Computed values

| Formula | Space group | Functional | Result |
|---|---|---|---|
| Au4 Hf1 Sc3 | R-3m | DFT (r2SCAN) | elastic constant (C11) 183 GPa; elastic constant (C12) 97.9 GPa; elastic constant (C13) 79.6 GPa; elastic constant (C33) 185 GPa; elastic constant (C44) 31.2 GPa; elastic constant (C14) -11.9 GPa |
| Zn(NO3)2 | R-3 | DFT (r2SCAN) | elastic constant (C15) 0.2 GPa |